With PET-OMat-S (machine-learned potential), we obtain for MoRuAl in I4mm, #107 a formation energy from the elements of -0.4 eV/atom.